Simulation summary

According to r2SCAN+rVV10, C6H14N4 [#14] has a total spin moment of 0.00 μB per formula unit. At the r2SCAN+rVV10 level, Na4SnS4 [#114] shows a net magnetic moment of 0.00 μB per formula unit. At the r2SCAN+rVV10 level, Hf2CO2 [P63/mmc] shows a net magnetic moment of 0.00 μB/formula unit. According to r2SCAN+U, Pu2O2Cl5 [Cmmm] has a magnetic moment of 7.00 μB per formula unit.